When PdIrGe2 (P2_1/m) is calculated with DFT (r2SCAN), the lightness (L*) is 74, the a* coordinate in CIELAB color space is -3, the yellowness (b*) is 0.00 and the C*_ab is 3.
We ran DFT (r2SCAN) on Ga2AgMg6 (C2/m) and found that its lightness (L*) is 93, its a* coordinate in CIELAB color space is -1, its yellowness (b*) is -1 and its C*_ab is 2.
When Pt4RhW (Pmmm) is calculated with DFT (r2SCAN), the lightness (L*) is 86, the a* coordinate in CIELAB color space is 0.00, the yellowness (b*) is 1 and the C*_ab is 1.
We ran DFT (r2SCAN) on Pd8Fe (I4/mmm) and found that its lightness (L*) is 87, its a* coordinate in CIELAB color space is 0.00, its yellowness (b*) is 3 and its C*_ab is 3.
We ran r2SCAN+rVV10 on AuLaSbS (R-3m) and found that its lightness (L*) is 68, its a* coordinate in CIELAB color space is -2, its yellowness (b*) is -3 and its C*_ab is 3.
We ran DFT (r2SCAN) on ordered Ba0.5Sr0.5B6 (Fm-3m) and found that its lightness (L*) is 63, its a* coordinate in CIELAB color space is -1, its yellowness (b*) is 1 and its C*_ab is 1.
We ran DFT (r2SCAN) on SrRh6B4 (P6/mmm) and found that its lightness (L*) is 76, its a* coordinate in CIELAB color space is 1, its yellowness (b*) is 9 and its C*_ab is 9.
When Zn2AuLaGe (I4mm) is calculated with DFT (r2SCAN), the lightness (L*) is 79, the a* coordinate in CIELAB color space is 0.00, the yellowness (b*) is 2 and the C*_ab is 3.
We ran DFT (r2SCAN) on ScGd3O (Pm-3m) and found that its lightness (L*) is 78, its a* coordinate in CIELAB color space is 1, its yellowness (b*) is 4 and its C*_ab is 4.
When Nb4Zn2C (Fd-3m) is calculated with DFT (r2SCAN), the lightness (L*) is 79, the a* coordinate in CIELAB color space is 3, the yellowness (b*) is 1 and the C*_ab is 3.
When Al5Ag4 (Cm) is calculated with DFT (r2SCAN), the lightness (L*) is 90, the a* coordinate in CIELAB color space is 0.00, the yellowness (b*) is 0.00 and the C*_ab is 0.00.
We ran DFT (r2SCAN) on Ba3Au2Sn4 (C2/m) and found that its lightness (L*) is 71, its a* coordinate in CIELAB color space is 1, its yellowness (b*) is 3 and its C*_ab is 4.
We ran DFT (r2SCAN) on BaPtGa6 (P4/mmm) and found that its lightness (L*) is 78, its a* coordinate in CIELAB color space is 3, its yellowness (b*) is 1 and its C*_ab is 3.
When AlRuCoNb (F-43m) is calculated with DFT (r2SCAN), the lightness (L*) is 76, the a* coordinate in CIELAB color space is -1, the yellowness (b*) is -7 and the C*_ab is 7.
When Bi4In6Ba (P-6m2) is calculated with r2SCAN+rVV10, the lightness (L*) is 84, the a* coordinate in CIELAB color space is 2, the yellowness (b*) is 0.00 and the C*_ab is 2.
We ran DFT (r2SCAN) on Sn2PdZr6 (P-62m) and found that its lightness (L*) is 77, its a* coordinate in CIELAB color space is -1, its yellowness (b*) is 6 and its C*_ab is 6.